First-principles data

Q: What does GGA-PBEsol give for the (011) surface plane of AuGa (Pnma)?
A: The surface formation energy is 0.86 J m-2.

Q: What does r²SCAN give for the (105) surface plane of Ta5Ga2N (I4/mmm)?
A: The surface formation energy is 1.95 J m-2.

Task: estimate the r2SCAN+rVV10 result for the (10-10) surface plane of GaSnSb (P6_3mc).
Answer: surface formation energy 0.60 J m-2

Task: estimate the r²SCAN result for the (010) surface plane of PtTa7Nb7WO40 (Cm).
Answer: surface formation energy 1.20 J m-2

Task: estimate the TM result for the (010) surface plane of VCoNi2Si5 (Imm2) (d_slab = 3.8 Å) (remark: doubtful: it includes the strain energy of another functional's geometry).
Answer: surface formation energy 2.05 J m-2

Q: What does GGA-PBEsol give for the (010) surface plane of HfTa2MoC4 (C2/m) (d_slab = 4.7 Å)?
A: The surface formation energy is 3.55 J m-2.

Task: estimate the r2SCAN+rVV10 result for the (100) surface plane of FePd3Cu (Cmcm) (d_slab = 3.9 Å).
Answer: surface formation energy 2.09 J m-2

Task: estimate the r²SCAN result for the (310) surface plane of skutterudite iridium triarsenide (top layer half a layer of Ir, then As).
Answer: surface formation energy 1.47 J m-2